formula, symmetry, case, functional, remark, result, expt.
orthorhombic Co2MgNi2Y, Imm2, -, "r²SCAN, Reuss's bound at 300 K", -, r2SCAN-calculated K_Reuss at 300 K 113.7 GPa, -
CsCl-type AlNi, -, -, rVV10, -, bulk modulus B 161 GPa, bulk modulus = 166 GPa
orthorhombic BiEu3O16V4, C222, -, DFT-r2SCAN, -, saturation magnetization 0.62 T, -
orthorhombic InMoO4, Cmmm, 300 K, r²SCAN+U, -, median heat-carrier speed in the most thermally conductive direction 3.3 km s⁻¹; κ-weighted median phonon lifetime for transport along the most conductive direction 4.3 ps, -
rhombohedral C3Mo4, R3m, -, DFT-r2SCAN, -, phonon contribution to the basal-plane electrical resistivity at 300 K 38.88 μΩ cm; phonon contribution to the c-axis resistivity at 300 K 173.2 μΩ cm; electron-phonon interaction constant lambda 0.742; electron mean free path λ (300 K) 2.453 nm, -
triclinic Sn2Te3, P1, +1% biaxial (001) strain at constant perpendicular cell length, DFT-PBEsol, doubtful: the gap is so narrow that the bands may be crossed or inverted, computed Eg^dir 0.468 eV, -
AgCoPdO4, Imma, -, r²SCAN+U shifted to the HSE06 gap, -, computed onset energy in excess of the band gap Eg 0.31 eV; direct absorption onset at α = 10 μm⁻¹ 1.96 eV; absorption coefficient at 589 nm from direct transitions 19 per μm; ideal PCE at 0.5 μm absorber thickness (direct transitions only) 21.7 %, -
cubic AuNi6Sc12, Im-3, -, DFT-r2SCAN, -, electron population outside the atomic regions per formula unit 0.99, -